When SnPb3CGe3 [P3m1] is calculated with PET-OMAD-S (machine-learned potential), the mean atomic volume is 27 Å^3/atom.